At the SOGGA11 level, Ta3ZrSi2 in Fmm2 shows a cell volume V of 413.5 Å³ and a number of formula units Z of 4.
According to PET-MAD-S 1.6 (machine-learned potential), Ti2SiGe3 in C2 has a cell volume V of 184.2 Å³, a number of atoms in the cell of 12 and a volume per atom of 15.35 Å³.
At the PET-OMat-S (machine-learned potential) level, VTi2Hf2N5 in I4mm shows a cell volume V (20 atoms) of 209.0 Å³ and a volume per atom of 10.45 Å³.
At the DFT (PBEsol) level, lead zirconate titanate 50/50 in P4/mmm shows a cell volume V of 131.7 Å³ and a number of atoms in the cell of 10.
According to r²SCAN+U, uranous-uranic oxide in Cmcm has a cell volume V (44 atoms) of 679.8 Å³.
At the DFT (PBEsol) level, antimony sesquioxide in P2_1/c (remark: doubtful) shows a cell volume V (Z = 4) of 329.0 Å³.
At the DFT (PBE) level, Ca3Mn3SiGe2 in P63/mmc shows a cell volume V (Z = 2) of 389.0 Å³.
According to r²SCANh, PbInScI6 in P312 has a cell volume V (Z = 1) of 399.1 Å³ and a volume per atom of 44.35 Å³.
According to r²SCAN+rVV10, Cd2BeS2Te in I-4m2 has a cell volume V (12 atoms) of 284.6 Å³ and a volume per atom of 23.71 Å³.
According to HSE06+D3, Ga5InSe5S in Cm has a cell volume V (24 atoms) of 608.2 Å³.
According to SevenNet-l3i5 (machine-learned potential), Ga4Au3ZnMg2Sr2 in Cm has a cell volume V (Z = 2) of 531.9 Å³.
At the r2SCAN meta-GGA level, SnInCuMg in P3m1 shows a cell volume V (Z = 1) of 87.88 Å³ and a volume per atom of 21.97 Å³.